Nb6Ni16Si7 in Fm-3m | r²SCAN | unit cell volume: 1394 Å³ | number of atoms in the cell: 116
4H-Ge | GFN1-xTB (tight binding) | unit-cell volume (8 atoms): 195.0 Å³